Simulation summary

With MS2, we obtain for NbWGaC (space group Pm) a mean density of states in a window of roughly ±0.2 eV centred on EF of 0.452 states/eV per atom.
Calculations on V_Cd in Cd2MgSe2S (space group Cmc2_1) with r2SCAN+rVV10 with HSE06 band edges yield a number of unpaired electrons in the +2 charge state of 0.00, a number of unpaired electrons in the -1 charge state of 1 and a number of unpaired electrons in the -2 charge state of 0.00.
With PET-OMat-S+D3(BJ) (machine-learned potential), we obtain for In3Ga4P7 (space group R3m) a bulk elastic modulus of 72 GPa.
Calculations on Au on top of AlN (0001) with r2SCAN yield an interface energy of 1.56 J m-2.
With r2SCAN, we obtain for AuSbO3 (space group C2/m) a phonon free energy at 50 K of 65 meV per atom, a phonon free energy at 100 K of 62 meV per atom, a phonon free energy at 200 K of 49 meV per atom, a phonon free energy at 298 K of 29 meV per atom, a phonon free energy at 600 K of -68 meV per atom and a phonon free energy at 1000 K of -253 meV per atom.
With PET-OMat-S (machine-learned potential), we obtain for Ti_Mg in zinc-blende magnesium selenide (1 in 27) an energy of substitution of 1.55 eV.
With HSE06, we obtain for Mo2Ag4O9 (space group P-1) a largest absolute integrated magnetization in any Ag atomic sphere of 0.18 μB and a largest absolute integrated magnetization in any O atomic sphere of 0.11 μB.
Calculations on KLaSeTe (space group R3m) with RPA@r2SCAN yield a ΔHf of -1.82 eV per atom.